First-principles data

r²SCAN run on NH4LiBeF4 (space group Pna21) (remark: signs depend on the cell's orientation) finished: second-order nonlinear coefficient d33 = 0.09 pm/V, second-order nonlinear coefficient d31 = 0.07 pm/V, second-order nonlinear coefficient d32 = 0.01 pm/V
r²SCAN run on La(HCO2)3 (space group R3m) (remark: signs depend on the cell's orientation) finished: second-order nonlinear coefficient d22 = 2.17 pm/V, second-order nonlinear coefficient d33 = -0.77 pm/V, second-order nonlinear coefficient d31 = -0.11 pm/V
r²SCAN run on Ag3VSe2S2 (space group Cmm2) (remark: signs depend on the cell's orientation) finished: second-order nonlinear coefficient d33 = -12.8 pm/V, second-order nonlinear coefficient d31 = -4.49 pm/V, second-order nonlinear coefficient d32 = -0.83 pm/V
r²SCAN run on RbBe2B2O4(BO3) (space group Pmn2_1) (remark: signs depend on the cell's orientation) finished: second-order nonlinear coefficient d33 = 0.61 pm/V, second-order nonlinear coefficient d32 = -0.32 pm/V, second-order nonlinear coefficient d31 = -0.09 pm/V